r2SCAN run on C2 Nb1 Ti1 (R-3m) finished: volume of the unit cell (hexagonal axes, 12 atoms) = 128.5 Å³
r²SCAN+D3(BJ) run on C7H6FN3O4S2 (P1) (remark: doubtful: the cell isn't fully relaxed) finished: unit cell volume (23 atoms) = 251.0 Å³, volume per atom = 10.91 Å³
r2SCAN run on Nb2 O6 Pb1 Sr1 (P4/mmm) finished: volume of the conventional unit cell (Z = 1) = 132.7 Å³
PBEsol run on P2 Ru1 Zn1 (R3m) finished: volume of the unit cell (hexagonal axes) = 220.8 Å³, number of formula units Z = 3
r2SCAN run on Gd2Mg2Ru (I4/mmm) finished: conventional cell volume (Z = 2) = 242.0 Å³, volume per atom = 24.20 Å³
r2SCAN run on Al2 In1 N3 (Cmc2_1) finished: unit cell volume (Z = 4) = 284.4 Å³, volume per atom = 11.85 Å³
r2SCAN run on Cu2 Sr1 (Fd-3m) finished: cell volume V (24 atoms) = 463.0 Å³
PBEsol run on AlInO3 (P63/mmc) finished: volume of the conventional unit cell = 109.3 Å³, number of formula units Z = 2, volume per atom = 10.93 Å³
SevenNet-l3i5 (machine-learned potential) run on Ag7 In1 O4 (C2/m) (remark: doubtful: it relaxed to a cell whose proportions differ from the given one's by over 8%) finished: cell volume V (Z = 2) = 454.0 Å³, volume per atom = 18.92 Å³
PBEsol run on C1 N1 Nb2 (P4/mmm) finished: unit cell volume (4 atoms) = 42.82 Å³
r2SCAN run on Fe1 Pt3 Si4 Y2 (P-4m2) finished: cell volume V = 167.6 Å³, number of formula units Z = 1
MACE-MPA-0 (machine-learned potential) run on CaZnCu4 (P-6m2) finished: conventional cell volume (Z = 1) = 94.61 Å³, volume per atom = 15.77 Å³
r2SCAN run on Ru1 Sc1 Sn1 (P-62m) finished: unit cell volume = 167.0 Å³, number of formula units Z = 3
r2SCAN run on C3 Sc3 Si1 (Cmcm) finished: unit-cell volume (28 atoms) = 371.3 Å³
r2SCAN run on Cl1 I2 La1 (I4/m) finished: unit cell volume (Z = 8) = 1248 Å³
r2SCAN run on Mg1 Sr5 (P-62m) finished: conventional cell volume = 296.0 Å³, number of formula units Z = 1
PET-OMat-S (machine-learned potential) run on Zn5S2Se2Te (I-4m2) finished: volume of the unit cell (20 atoms) = 466.0 Å³, volume per atom = 23.30 Å³
GFN1-xTB (tight binding) run on zinc-blende AlP (F-43m) finished: cell volume (8 atoms) = 171.9 Å³
HSEsol run on Cs2AgNbS4 (Fddd) finished: volume of the unit cell (Z = 8) = 2038 Å³
WC run on Ge1 O6 Si2 (C2) finished: cell volume (Z = 2) = 223.1 Å³, volume per atom = 12.39 Å³
EAM (force field) run on Co1 Ni4 (I4/m) finished: volume of the unit cell = 109.5 Å³, number of atoms in the cell = 10, volume per atom = 10.95 Å³
r2SCAN run on Ba4Sr (I4/m) finished: unit cell volume = 650.7 Å³, number of atoms in the cell = 10
PW91 run on Pd1 Pt1 Sb2 Sc2 (P-4m2) finished: volume of the unit cell (Z = 1) = 130.6 Å³
LC-ωPBE run on KLaGe2O6 (Imm2) (remark: doubtful) finished: conventional cell volume (20 atoms) = 215.4 Å³